Formula & Space group & Theory & Phonon energy at which the cumulative resistivity at 77 K reaches 50% of its total [meV] \\
\hline
ZrTi7N8 & Fm-3m & r²SCAN & 22 \\
Ti2ZnC & P63/mmc & r²SCAN & 6.8 \\
CaZn4 & I4/mmm, No. 139 & r²SCAN & 8.4 \\